DFT (r2SCAN) run on Ba2CrNpS6 in C2/m finished: Np 5f-band center vs. VBM (occupied states) = -1.26 eV, sulfur 3p occupation number per atom = 4.8, S 3p-band center vs. VBM (occupied states) = -2.26 eV